First-principles data

LiNiNp2S5 [Cmc21] was studied in r²SCAN, where its energy above hull equals 59 meV/atom, its cohesive energy equals 4.86 eV/atom, its states at Fermi level equals 0.44 per eV per atom, its unenhanced Sommerfeld coefficient equals 9.27 mJ/(mol K²), its density equals 6.70 g/cm³ and its formation energy with spin-orbit coupling equals -1.527 eV/atom.

Within r²SCAN, Hf2Ga5 [P4/mbm] is found to have an energy above hull of 113 meV/atom, a cohesive energy of 4.18 eV/atom, a states at Fermi level of 0.61 per eV per atom, an unenhanced Sommerfeld coefficient of 10.01 mJ/(mol K²), a density of 9.14 g/cm³ and a formation energy with spin-orbit coupling of -0.338 eV/atom.

Zr6Co2Ru [Immm] was studied in r²SCAN, where its energy above hull equals 60 meV/atom, its cohesive energy equals 5.79 eV/atom, its states at Fermi level equals 0.92 per eV per atom, its unenhanced Sommerfeld coefficient equals 19.53 mJ/(mol K²) and its density equals 7.47 g/cm³.

Fe2CoPd9 [P4/mmm] was studied in r²SCAN, where its energy above hull equals 30 meV/atom, its cohesive energy equals 4.35 eV/atom, its states at Fermi level equals 0.59 per eV per atom, its unenhanced Sommerfeld coefficient equals 16.8 mJ/(mol K²) and its density equals 10.89 g/cm³.

NbV2Ga3 [Cmmm] was studied in r²SCAN, where its energy above hull equals 56 meV/atom, its cohesive energy equals 4.34 eV/atom, its states at Fermi level equals 0.47 per eV per atom, its unenhanced Sommerfeld coefficient equals 6.72 mJ/(mol K²) and its density equals 7.49 g/cm³.

TaV2C [Cmcm] was studied in r²SCAN, where its energy above hull equals 56 meV/atom, its cohesive energy equals 6.67 eV/atom, its states at Fermi level equals 0.36 per eV per atom, its unenhanced Sommerfeld coefficient equals 3.40 mJ/(mol K²), its density equals 10.39 g/cm³ and its formation energy with spin-orbit coupling equals -0.438 eV/atom.

Mg3IrZn2 [P2/m] was studied in r²SCAN, where its energy above hull equals 112 meV/atom, its cohesive energy equals 2.77 eV/atom, its states at Fermi level equals 0.28 per eV per atom, its unenhanced Sommerfeld coefficient equals 4.02 mJ/(mol K²), its density equals 6.81 g/cm³ and its formation energy with spin-orbit coupling equals -0.222 eV/atom.

Co2NiGa [Cmcm] was studied in r²SCAN, where its energy above hull equals 84 meV/atom, its cohesive energy equals 4.35 eV/atom, its states at Fermi level equals 0.57 per eV per atom, its unenhanced Sommerfeld coefficient equals 5.40 mJ/(mol K²) and its density equals 8.99 g/cm³.

Within r²SCAN+rVV10, Y5PdTe4 [I4/m] is found to have an energy above hull of 30 meV/atom, a cohesive energy of 5.03 eV/atom, a states at Fermi level of 0.61 per eV per atom, an unenhanced Sommerfeld coefficient of 14.3 mJ/(mol K²), a density of 6.22 g/cm³ and a formation energy with spin-orbit coupling of -1.406 eV/atom.

Within r²SCAN, Mg14NiGa [Amm2] is found to have an energy above hull of 83 meV/atom, a cohesive energy of 1.95 eV/atom, a states at Fermi level of 0.35 per eV per atom, an unenhanced Sommerfeld coefficient of 13.1 mJ/(mol K²) and a density of 2.34 g/cm³.

MnAuZn6 [P4/mmm] was studied in r²SCAN, where its energy above hull equals 33 meV/atom, its cohesive energy equals 2.04 eV/atom, its states at Fermi level equals 0.25 per eV per atom, its unenhanced Sommerfeld coefficient equals 4.72 mJ/(mol K²), its density equals 9.32 g/cm³ and its formation energy with spin-orbit coupling equals -0.113 eV/atom.

Hf3ZrIn2C2 [P3m1] was studied in r²SCAN, where its energy above hull equals 1 meV/atom, its cohesive energy equals 6.42 eV/atom, its states at Fermi level equals 0.24 per eV per atom, its unenhanced Sommerfeld coefficient equals 4.48 mJ/(mol K²), its density equals 10.27 g/cm³ and its formation energy with spin-orbit coupling equals -0.825 eV/atom.